| formula | symmetry | method | result |
|---|---|---|---|
| tetragonal ZrNb₂Mn₃ intermetallic | P4/mmm | DFT (r2SCAN) | shear modulus 35.9 GPa; Young's modulus 95.3 GPa; Poisson ratio 0.33; density 7.35 g/cm³; hydrostatic bulk modulus 91.0 GPa; universal anisotropy index 0.14 |
| rhombohedral scandium titanium tungsten nitride (Sc₄Ti₃WN₈) | R-3m | DFT (r2SCAN) | shear modulus 184 GPa; Young's modulus 449 GPa |
| tetragonal calcium iron aluminum carbide (CaFe₂Al₂C) | P4/mmm | DFT (r2SCAN) | shear modulus 79.5 GPa; Young's modulus 189 GPa; Poisson ratio 0.19; density 4.15 g/cm³; hydrostatic bulk modulus 98.6 GPa; universal anisotropy index 0.19 |
| La2Ni3Ir | R-3m | DFT (r2SCAN) | shear modulus 35.1 GPa; Young's modulus 96.5 GPa; Poisson ratio 0.38; density 10.6 g/cm³; hydrostatic bulk modulus 129 GPa; universal anisotropy index 0.22 |
| CaPd3Bi2 | C2/m | DFT (r2SCAN) | shear modulus 12.9 GPa; Young's modulus 36.5 GPa; Poisson ratio 0.42; density 9.81 g/cm³; hydrostatic bulk modulus 72.3 GPa; universal anisotropy index 9.4 |
| tetragonal Ti₄TaAl₃ intermetallic | P4/mmm | DFT (r2SCAN) | shear modulus 54.3 GPa; Young's modulus 142 GPa; Poisson ratio 0.31; density 5.73 g/cm³; hydrostatic bulk modulus 125 GPa; universal anisotropy index 8.3 |
| tetragonal strontium silver antimonide (SrAg₂Sb₂) | P4/nmm | r2SCAN+rVV10 | shear modulus 19.8 GPa; Young's modulus 53.7 GPa; Poisson ratio 0.35; density 7.06 g/cm³; hydrostatic bulk modulus 61.6 GPa; universal anisotropy index 0.16 |
| CaYGa | Pnma | DFT (r2SCAN) | shear modulus 19.4 GPa; Young's modulus 48.4 GPa; Poisson ratio 0.25; density 4.08 g/cm³; hydrostatic bulk modulus 20.3 GPa; universal anisotropy index 8.2 |
| tetragonal lanthanum magnesium platinum silicide (La₂MgPt₃Si₄) | P-4m2 | DFT (r2SCAN) | shear modulus 64.1 GPa; Young's modulus 165 GPa; Poisson ratio 0.29; density 8.82 g/cm³; hydrostatic bulk modulus 130 GPa; universal anisotropy index 0.20 |
| orthorhombic zirconium niobium arsenide (ZrNbAs) | Pnma | DFT (r2SCAN) | shear modulus 92.8 GPa; Young's modulus 235 GPa; Poisson ratio 0.26; density 7.85 g/cm³; hydrostatic bulk modulus 166 GPa; universal anisotropy index 0.36 |
| T2-V₅SiB₂ | - | DFT (r2SCAN) | shear modulus 187 GPa; Young's modulus 445 GPa |
| rhombohedral sodium titanium chloride (Na₂Ti₃Cl₈) | R3m | r2SCAN+rVV10 | shear modulus 16 GPa; Young's modulus 40 GPa |